First-principles data

crystal  space group  functional  remark  result
CuPd3Zn5  C2/m  r2SCAN  -  total magnetic moment per formula unit 0.00 μB
Ni6TiW  P-6m2  r2SCAN  -  magnetic moment per formula unit 0.00 μB
Cd2Au2S3  P-6m2  r2SCAN  -  magnetic moment 0.00 μB/formula unit
Fe6GaGe  P4/mmm  r2SCAN  -  net magnetic moment 14.94 μB per formula unit
La3Po4  I-43d  r2SCAN+rVV10  -  total spin moment per formula unit 0.00 μB
Ba2Cu  C2/m  r2SCAN  -  magnetic moment 0.17 μB per formula unit
LiTaCo2  Fm-3m  r2SCAN  -  net magnetic moment 0.00 μB per formula unit
Bi4Cu3NaO32W8  P-1  HSE06  -  total magnetic moment per formula unit 0.00 μB
HfS6Sr2Zr  P21/c  r2SCAN  -  magnetic moment per formula unit 0.00 μB
2H-CuO2Y  P63/mmc  BEEF-vdW  -  total spin moment 0.00 μB per formula unit
KCoCl3  C2/c  r2SCAN+rVV10  -  magnetic moment 0.00 μB/formula unit
Fe2NiO6Rb4  C2/m  r2SCAN  another spin order may be lower  M_tot 5.99 μB per formula unit
B2Fe4MnSi  I4/mcm  r2SCAN  -  total magnetization per formula unit 11.0 μ_B
Ba2BiO6Os  R-3  PBEsol  not the ground state  magnetic moment 3.0 μB per formula unit
CoNiSi2W2  R-3m  PBEsol  another spin order may be lower  total magnetic moment 1.41 μB/formula unit
Mn6Se5Te  R32  PBEsol  -  total magnetic moment 0.00 μB per formula unit
MgS2Sb2Se2  P63mc  r2SCAN+rVV10  -  total spin moment 0.00 μB/formula unit
CrKTe  P4/nmm  r2SCAN  -  net magnetic moment 0.00 μB per formula unit
GeSc6Zr  P-6m2  r2SCAN  -  total spin moment 2.73 μB/formula unit
NbTa3Te2  Pmma  r2SCAN+rVV10  the magnetic order is undecided  magnetic moment 0.38 μB per formula unit
Ba2HgO6Ta  R-3  r2SCAN+rVV10  -  total magnetic moment 0.00 μB per formula unit
Ba2EuGd4O9  R3  PBE+U  another spin order may be lower  net magnetic moment 34.99 μB per formula unit
Cd2Hg2SeTe3  Pmm2  r2SCAN+rVV10  -  net magnetic moment 0.00 μB per formula unit
F5Ni2  C2/c  PBEsol  other calculations of this phase find no net moment  magnetic moment per formula unit 3.00 μB
CsI5Tl4  R-3m  PBE  -  magnetic moment 0.00 μB per formula unit
AlMnSc  Amm2  r2SCAN  -  total magnetic moment 1.43 μB/formula unit
Ag7AuF12  Immm  r2SCAN  -  magnetic moment 0.04 μB per formula unit
CsNd2CuSe4  Cmcm  HSE06  4f moments left out  total magnetization per formula unit 0.00 μ_B
Au5Eu  P6/mmm  PBE  -  total spin moment 6.99 μB/formula unit
AlF9Hg3Sn2  C2/m  B3LYP  -  magnetic moment 0.00 μB/formula unit
Cr2Ga2Se5  P-3m1  LDA  another spin order may be lower  net moment per formula unit 7.14 μB
Hg2NiO6Te  R-3  HSE06  -  magnetic moment 0.00 μB per formula unit